crystal; symmetry; lab value; functional; remark; result
barium hydride iodide (BaHI); No. 129; density 4.8 g/cm³ (PbClF type, 298 K); r2SCAN+rVV10; -; "crystallographic density Dx 5.16 g/cm3; energy relative to competing phases -51 meV per atom; cohesive energy Ec 3.47 eV per atom"
amorphous Hf0.5Si0.23Lu0.14Al0.13O1.865; -; -; r2SCAN+rVV10; a learned potential made the glass; mass density ρm 7.04 g/cm3
WAlBaNaO6; No. 129; -; DFT (r2SCAN); -; "crystallographic density Dx 6.69 g/cm3; energy relative to competing phases 74 meV per atom; cohesive energy Ec 5.95 eV per atom"
intermetallic Ni3Pd7; No. 12; -; DFT (r2SCAN); -; crystallographic density Dx 11 g/cm3